DFT results

Q: What does r²SCAN give for BaSc8Sn2Te8 (Pmma)?
A: The specific surface energy of the easiest face in its most favourable termination is 0.42 J m⁻² and the electron work function for the energetically most favorable surface orientation and termination is 1.26 eV.